## GaAgLa2S5 (Cmc21), mobile electrons
HSE06+SOC results
Seebeck coefficient at 300 K (doping 1e+18 per cm³): -563 μV/K
Seebeck coefficient at 300 K (doping 1e+19 per cm³): -364 μV/K
Seebeck coefficient at 300 K (doping 1e+20 per cm³): -163 μV/K
Seebeck coefficient at 300 K (doping 1e+21 per cm³): -29 μV/K

## AlAsO3 (R-3), mobile holes (h⁺)
HSE06+SOC results
Seebeck coefficient at 300 K (doping 1e+18 per cm³): 493 μV/K
Seebeck coefficient at 300 K (doping 1e+19 per cm³): 298 μV/K
Seebeck coefficient at 300 K (doping 1e+20 per cm³): 126 μV/K
Seebeck coefficient at 300 K (doping 1e+21 per cm³): 36 μV/K

## Sr3Al3Ge2SbO14 (P321), electrons
r2SCAN+SOC results
Seebeck coefficient at 300 K (doping 1e+18 per cm³): -387 μV/K
Seebeck coefficient at 300 K (doping 1e+19 per cm³): -198 μV/K
Seebeck coefficient at 300 K (doping 1e+20 per cm³): -61 μV/K

## La2SiO4CN2 (P21/c), mobile electrons
r2SCAN+SOC results
remark: The electrons are so heavy that they may hop rather than move in bands, which the calculation assumes
Seebeck coefficient at 300 K (doping 1e+18 per cm³): -782 μV/K
Seebeck coefficient at 300 K (doping 1e+19 per cm³): -583 μV/K
Seebeck coefficient at 300 K (doping 1e+20 per cm³): -385 μV/K
Seebeck coefficient at 300 K (doping 1e+21 per cm³): -185 μV/K